Simulation summary

| Formula | Symmetry | Method | Optical reflectivity R at 450 nm [%] | Optical reflectivity R at 550 nm [%] | Optical reflectivity R at 633 nm [%] | Optical reflectivity R at 650 nm [%] |
|---|---|---|---|---|---|---|
| SmRu2CP | #63 | r²SCAN | 48 | 48 | 49 | 49 |
| Y3Cu4Ge4 | #71 | r²SCAN | 38 | 40 | 48 | 48 |
| Pd3BiSb2 | #63 | r²SCAN | 58 | 69 | 75 | 77 |
| La2Rh4ZnAs3 | #115 | r²SCAN | 49 | 46 | 50 | 50 |
| Zr2NbZn | #123 | r²SCAN | 55 | 51 | 51 | 51 |
| Sr2NiAsO6 | #225 | r2SCAN+U | 7 | 7 | 5 | 4 |
| Ta5WMo4 | #123 | r²SCAN | 49 | 49 | 54 | 55 |
| TiGe | #62 | r²SCAN | 41 | 47 | 52 | 53 |
| Sr4InSnN2 | #38 | r2SCAN+rVV10 | 40 | 37 | 45 | 45 |
| KPt5Ge2 | Immm | r²SCAN | 58 | 55 | 57 | 57 |
| Pd3RhTe6 | #146 | r²SCAN | 59 | 59 | 56 | 56 |
| Zr4CoGa12 | #229 | r²SCAN | 54 | 53 | 56 | 56 |
| Mg4TiRh5 | #123 | r²SCAN | 48 | 50 | 53 | 54 |
| BaSrGa2 | #123 | r²SCAN | 60 | 59 | 58 | 58 |
| V4AlC3 MAX phase | - | r²SCAN | 52 | 53 | 54 | 56 |
| HfNi4Al8 | #139 | r²SCAN | 48 | 52 | 55 | 56 |
| Y6CuS5 | #12 | r²SCAN | 31 | 52 | 57 | 58 |
| Ag4SF3 | #13 | r²SCAN | 17 | 16 | 16 | 15 |
| NaPtF6 | #148 | r²SCAN | 18 | 17 | 12 | 12 |
| Sc2Co2Sn | #65 | r²SCAN | 50 | 52 | 52 | 52 |
| Zr6Cu16Al7 | Fm-3m | r²SCAN | 47 | 57 | 59 | 59 |
| TaNbNiP | #11 | r²SCAN | 50 | 50 | 53 | 54 |
| Y2PdAu | #123 | r²SCAN | 26 | 45 | 48 | 51 |
| Sc5MgAu4 | #123 | r²SCAN | 33 | 41 | 50 | 52 |
| Sr2IrAl2 | #166 | r²SCAN | 36 | 50 | 54 | 55 |
| Ba2Rh3PdSn4 | #115 | r²SCAN | 41 | 50 | 60 | 60 |
| CsPdSe | #12 | r2SCAN+rVV10 | 16 | 18 | 33 | 35 |
| YAg3 | I4/mmm | r²SCAN | 47 | 58 | 58 | 58 |
| La2MgCu4Zn3 | #115 | r²SCAN | 59 | 61 | 67 | 70 |
| YGe2 | #65 | r²SCAN | 52 | 56 | 61 | 62 |
| NbAu2 | P6/mmm | r²SCAN | 56 | 64 | 66 | 66 |
| Sc4GeSbSe2 | #10 | r²SCAN | 37 | 41 | 42 | 42 |